Simulation summary

| Compound | Symmetry | Method | Result |
|---|---|---|---|
| CrWN₂ | Amm2, #38 | r²SCAN | average partial charge on chromium by Bader partitioning 1.22 e; average partial charge on tungsten by Bader partitioning 1.87 e; average partial charge on nitrogen by Bader partitioning -1.54 e |
| Na₃GaCr₂Se₆ | C2/m, #12 | r²SCAN | average partial charge on sodium by Bader partitioning 0.85 e; average partial charge on gallium by Bader partitioning 1.17 e; average partial charge on chromium by Bader partitioning 1.30 e; average partial charge on selenium by Bader partitioning -1.05 e |
| Rb2InNpCl6 | P21/c | r²SCAN+U | average partial charge on rubidium by Bader partitioning 0.88 e; average partial charge on indium by Bader partitioning 0.81 e; average partial charge on neptunium by Bader partitioning 2.10 e; average partial charge on chlorine by Bader partitioning -0.78 e |
| K₄HI₂Cl | P2/m, #10 | r²SCAN+rVV10 | average partial charge on potassium by Bader partitioning 0.82 e; average partial charge on hydrogen by Bader partitioning -0.80 e; average partial charge on iodine by Bader partitioning -0.82 e; average partial charge on chlorine by Bader partitioning -0.86 e |
| Rb₂SnF₆ | P-3m1, #164 | r²SCAN | average partial charge on rubidium by Bader partitioning 0.92 e; average partial charge on tin by Bader partitioning 2.81 e; average partial charge on fluorine by Bader partitioning -0.78 e |
| Li₃Mg₂OsO₆ | C2/m, #12 | r²SCAN | average partial charge on lithium by Bader partitioning 0.91 e; average partial charge on magnesium by Bader partitioning 1.75 e; average partial charge on osmium by Bader partitioning 2.24 e; average partial charge on oxygen by Bader partitioning -1.41 e |
| FrYSiS₄ | P2₁2₁2₁, #19 | r²SCAN+rVV10 | average partial charge on francium by Bader partitioning 0.85 e; average partial charge on yttrium by Bader partitioning 2.06 e; average partial charge on silicon by Bader partitioning 2.71 e; average partial charge on sulfur by Bader partitioning -1.40 e |
| YIrGe₂ | Immm, #71 | r²SCAN | average partial charge on yttrium by Bader partitioning 1.75 e; average partial charge on iridium by Bader partitioning -1.42 e; average partial charge on germanium by Bader partitioning -0.17 e |
| Ba₃Au₄Sn₄ | Immm, #71 | r²SCAN | average partial charge on barium by Bader partitioning 1.33 e; average partial charge on gold by Bader partitioning -1.02 e; average partial charge on tin by Bader partitioning 0.02 e |
| Zr₃Rh₅Si₂ | P4/mbm, #127 | r²SCAN | average partial charge on zirconium by Bader partitioning 1.73 e; average partial charge on rhodium by Bader partitioning -1.16 e; average partial charge on silicon by Bader partitioning 0.31 e |
| K₃GdCl₆ | P2₁/c, #14 | r²SCAN+rVV10 | average partial charge on potassium by Bader partitioning 0.87 e; average partial charge on gadolinium by Bader partitioning 2.11 e; average partial charge on chlorine by Bader partitioning -0.78 e |
| Sr3Rh3P2 | Pnma | r²SCAN | average partial charge on strontium by Bader partitioning 1.30 e; average partial charge on rhodium by Bader partitioning -0.82 e; average partial charge on phosphorus by Bader partitioning -0.71 e |
| Ca₂SnGe | Amm2, #38 | r²SCAN | average partial charge on calcium by Bader partitioning 1.35 e; average partial charge on tin by Bader partitioning -1.26 e; average partial charge on germanium by Bader partitioning -1.45 e |
| K3YSb2O6 | P-3m1 | r²SCAN | average partial charge on potassium by Bader partitioning 0.84 e; average partial charge on yttrium by Bader partitioning 2.28 e; average partial charge on antimony by Bader partitioning 1.73 e; average partial charge on oxygen by Bader partitioning -1.37 e |
| 4H-Cu | - | r²SCAN | average partial charge on copper by Bader partitioning 0.00 e |
| Y₆BiAs₃P₂ | C2/m, #12 | r²SCAN+rVV10 | average partial charge on yttrium by Bader partitioning 1.81 e; average partial charge on bismuth by Bader partitioning -1.57 e; average partial charge on arsenic by Bader partitioning -1.83 e; average partial charge on phosphorus by Bader partitioning -1.90 e |
| LiI·H₂O | Pmma, #51 | r²SCAN+rVV10 | average partial charge on lithium by Bader partitioning 0.91 e; average partial charge on oxygen by Bader partitioning -1.30 e; average partial charge on hydrogen by Bader partitioning 0.60 e; average partial charge on iodine by Bader partitioning -0.80 e |
| GaRh₃O₆ | P2/m, #10 | r²SCAN | average partial charge on gallium by Bader partitioning 1.92 e; average partial charge on rhodium by Bader partitioning 1.36 e; average partial charge on oxygen by Bader partitioning -1.00 e |
| Y7SbAs5 | Cmcm | r²SCAN+rVV10 | average partial charge on yttrium by Bader partitioning 1.65 e; average partial charge on antimony by Bader partitioning -1.95 e; average partial charge on arsenic by Bader partitioning -1.92 e |
| EuTa₂O₆ | P4/mmm, #123 | r²SCAN | average partial charge on europium by Bader partitioning 1.74 e; average partial charge on tantalum by Bader partitioning 3.03 e; average partial charge on oxygen by Bader partitioning -1.30 e |
| NpRh₃ | Pm-3m, #221 | r²SCAN | average partial charge on neptunium by Bader partitioning 1.39 e; average partial charge on rhodium by Bader partitioning -0.46 e |
| Ba8RhPd3 | C222 | r²SCAN | average partial charge on barium by Bader partitioning 0.85 e; average partial charge on rhodium by Bader partitioning -1.77 e; average partial charge on palladium by Bader partitioning -1.59 e |
| La₂CrNpS₆ | P2₁/c, #14 | r²SCAN | average partial charge on lanthanum by Bader partitioning 1.95 e; average partial charge on chromium by Bader partitioning 1.41 e; average partial charge on neptunium by Bader partitioning 1.86 e; average partial charge on sulfur by Bader partitioning -1.20 e |
| La₈Co₂Ru | C2/m, #12 | r²SCAN | average partial charge on lanthanum by Bader partitioning 0.65 e; average partial charge on cobalt by Bader partitioning -1.68 e; average partial charge on ruthenium by Bader partitioning -1.85 e |